At the a learned potential, Reuss's bound at 300 K, on a structure that the potential relaxed and DFT didn't level, LaCo2B2 (P21/c, monoclinic) shows a Reuss bulk modulus at 300 K by a learned potential of 151.1 GPa.
At the a learned potential, Reuss's bound at 300 K, on a structure that the potential relaxed and DFT didn't level, La2Ir3Ge4 (Cmcm, orthorhombic) shows a Reuss bulk modulus at 300 K by a learned potential of 138.6 GPa.